Simulation summary

| Crystal | Space group | Case | Theory | Remark | Result |
|---|---|---|---|---|---|
| AgAlSnSe4 | I-4 | n-type carriers | HSE06 with spin–orbit coupling | - | S (300 K, doping 1e+18 cm⁻³) -298 uV/K; S (300 K, doping 1e+19 cm⁻³) -124 uV/K; S (300 K, doping 1e+20 cm⁻³) -35 uV/K |
| trechmannite AgAsS2 | - | p-type carriers | r2SCAN with spin–orbit coupling | - | S (300 K, doping 1e+18 cm⁻³) 725 uV/K; S (300 K, doping 1e+19 cm⁻³) 527 uV/K; S (300 K, doping 1e+20 cm⁻³) 329 uV/K; S (300 K, doping 1e+21 cm⁻³) 130 uV/K |
| Sc2GeTe4 | C2/m | n-type carriers | HSE06 with spin–orbit coupling | - | S (300 K, doping 1e+18 cm⁻³) -476 uV/K; S (300 K, doping 1e+19 cm⁻³) -286 uV/K; S (300 K, doping 1e+20 cm⁻³) -138 uV/K; S (300 K, doping 1e+21 cm⁻³) -31 uV/K |
| Zr2InC MAX phase | - | n-type carriers | r2SCAN with spin–orbit coupling | The undoped crystal's own electrons and holes change the coefficient by 10 μV/K or more up to 10²¹ per cm³ at 300 K, up to 10²¹ at 600 K and up to 10²¹ at 900 K, and the second set's often at heavier doping and lower temperature too. Those values, of which some even have their sign reversed, hang on the overlap, and on giving electrons and holes the same relaxation time. r2SCAN can close a real gap. HSE06 gives these bands no gap | S (300 K, doping 1e+18 cm⁻³) 3 uV/K; S (300 K, doping 1e+19 cm⁻³) 3 uV/K; S (300 K, doping 1e+20 cm⁻³) 3 uV/K; S (300 K, doping 1e+21 cm⁻³) 3 uV/K |